DFT results

According to HSE06 hybrid DFT, AlCr<sub>5</sub> in #12 has a cell volume V (Z = 2) of 139.1 Å³ and a volume per atom of 11.60 Å³.